Simulation summary

Formula	Space group	Functional	Conventional cell volume (hexagonal axes) [Å³]	Number of atoms in the cell
NaRhS2	R-3m, rhombohedral	DFT (r2SCAN)	210.7	12